We ran r²SCAN on neutral Va(Ge) in CaGeO3 wollastonite (P-1, no. 2) (2i site at (0.23, 0.11, 0.32), Ge-rich conditions) and found that its change of net moment is 0.0 μB.

When rhombohedral LiAlSe2 (R-3m, no. 166) is calculated with SCAN, the volume is 18.7 Å³ per atom.

When MgAl2Se4 (I-42m) (-1.5% biaxial strain in the (001) plane) is calculated with TM, the volume is 24.2 Å³ per atom.

We ran r²SCAN on monoclinic BaLa2(Te3O8)(TeO3)2 (C2/c, no. 15) and found that its highest phonon frequency is 815 cm-1, its highest longitudinal phonon frequency at gamma is 815 cm-1, its mean phonon frequency is 307 cm-1, its Debye temperature of the mean phonon frequency is 590 K, its widest phonon gap is 140 cm-1 and its zero point energy is 57.2 meV/atom.

We ran HSE06 + SOC on hole-type charge carriers in hexagonal Li2CuAs (P63/mmc, no. 194) and found that its Seebeck coefficient at 900 K (doping 1e+18 per cm³) is 45 μV/K, its Seebeck coefficient at 900 K (doping 1e+19 per cm³) is 46 μV/K, its Seebeck coefficient at 900 K (doping 1e+20 per cm³) is 55 μV/K and its Seebeck coefficient at 900 K (doping 1e+21 per cm³) is 61 μV/K.

When the CdZnTe2 (112) [zincblende (110)]/MgCl2 (0001) interface is calculated with r2SCAN+rVV10, the work of separation is 0.138 J/m², the shortest distance across is 3.71 Å and the interface dipole is 0.0827 eV.

We ran r²SCAN on tetragonal RbOsIrP2 (I-4m2, no. 119) and found that its electrons per atom (filled shells, P 3p) is 3.6 and its band centre from the Fermi level (filled shells, P 3p) is -4.45 eV.

When cubic HfRhIrSn (F-43m, no. 216) is calculated with r²SCAN, the plasma frequency is 2.16 eV, the rms Fermi velocity is 2.44 ×10⁵ m/s and the resistivity times mean free path is 32.2 ×10⁻¹⁶ Ω m².

We ran r2SCAN shifted to the HSE06 gap on TiFe3Si2 (P-3m1) and found that its refractive index at 589 nm (across c) is 5.27 and its refractive index at 589 nm (along c) is 5.81.

We ran r²SCAN on orthorhombic MgSO4 (Cmcm, no. 63) and found that its shear modulus is 56 GPa and its Young's modulus is 134 GPa.

We ran r2SCAN+rVV10 on tetragonal ordered Mg0.8Zn0.2O(310) (I4/m, no. 87) and found that its surface ionization energy is 4.95 eV.

We ran r2SCAN+rVV10 on monoclinic C6H8CdClO3P (C2/c, no. 15) and found that its elastic constant (C44) is 10.5 GPa, its elastic constant (C55) is 10.6 GPa, its elastic constant (C66) is 8.4 GPa, its elastic constant (C15) is 6.3 GPa, its elastic constant (C25) is -2.6 GPa and its elastic constant (C35) is -5.7 GPa.

We ran DFT-LDA on rhombohedral InZn2 (R-3m, no. 166) and found that its density of states within about 0.2 eV of the Fermi level is 0.356 states/eV per atom and its mean Fermi velocity is 12.33 10⁵ m/s.

We ran r²SCAN on triclinic Na3LiWO5 (P-1, no. 2) and found that its bulk over shear modulus is 1.47, its longitudinal sound speed is 5.12 km/s, its transverse sound speed is 3.06 km/s, its mean sound speed is 3.39 km/s, its Debye temperature is 449 K and its minimum lattice thermal conductivity is 1.2 W/(m K).

When K3AlO3 (C2/m) is calculated with a fit to the RPA's screening (on r2SCAN's bands), the inverse range of the screening is 1.35 Å⁻¹.

We ran r²SCAN on orthorhombic Ce2(CN2)NBr (Cmmm, no. 65) and found that its energy above hull is 0.0 meV/atom, its cohesive energy is 5.94 eV/atom and its density is 5.44 g/cm³.

We ran r²SCAN on KTc(SO4)2 (R-3) and found that its net magnetic moment is 0.17 μB per atom.

We ran r2SCAN + SOC on hole-type charge carriers in tetragonal BiTaO4 (I41/a, no. 88) and found that its highest power factor over relaxation time (300 K) is 19 ×10¹⁰ W/(m K² s), its highest power factor over relaxation time (600 K) is 40 ×10¹⁰ W/(m K² s) and its highest power factor over relaxation time (900 K) is 57 ×10¹⁰ W/(m K² s).

We ran GGA-PBEsol on rhombohedral AuIrSe2 (R-3m, no. 166) and found that its volume is 21.9 Å³ per atom.

When monoclinic Na2VCl6 (P21/c, no. 14) is calculated with r2SCAN+U, the energy above hull is 0.0 meV/atom and the density is 2.44 g/cm³.

When orthorhombic ZrCu2P2 (Cmcm, no. 63) is calculated with r²SCAN, the elastic constant (C11) is 250 GPa, the elastic constant (C12) is 109 GPa, the elastic constant (C13) is 94.5 GPa, the elastic constant (C22) is 221 GPa, the elastic constant (C23) is 104 GPa and the elastic constant (C33) is 254 GPa.

We ran r²SCAN on PdTe (Fm-3m) and found that its reflectance (450 nm) is 39 %, its reflectance (550 nm) is 87 %, its reflectance (633 nm) is 91 % and its reflectance (650 nm) is 92 %.

When Ruddlesden-Popper SrGd2Al2O7 is calculated with HSE, the electronic permittivity is 3.82, the refractive index is 1.95, the birefringence is 0.005, the reflectance below the gap is 0.104 and the electronic polarisability is 15.7 Å³ per formula unit.

When monoclinic SrPuI6 (C2/c, no. 15) is calculated with r2SCAN+rVV10, the mean Bader charge (Sr) is 1.53 e, the mean Bader charge (Pu) is 1.84 e and the mean Bader charge (I) is -0.56 e.